Compound; Space group; Case; Functional; Energy of Mn²⁺'s emission from r2SCAN+U [eV]
Sr2HfSi8O20; I422; ion: Mn2+; r2SCAN+U, scaled to measurement; 2.47
CaSnO3; Pnma; -; r2SCAN+U, scaled to measurement; 2.01